First-principles data

Pb3SnS4 (P4/mmm); PET-OMat-S (machine-learned potential); unit cell volume (Z = 1): 212.3 Å³
HfAu (Pm-3m); r²SCAN; unit cell volume: 38.49 Å³; number of atoms in the cell: 2
Mo<sub>2</sub>Mn (I4/mmm); GGA-PBEsol (remark: not the ground state); unit cell volume: 83.11 Å³; number of atoms in the cell: 6
CSe<sub>2</sub> (P4<sub>2</sub>/mnm); r²SCAN+D3(BJ); unit cell volume: 184.0 Å³; number of formula units Z: 2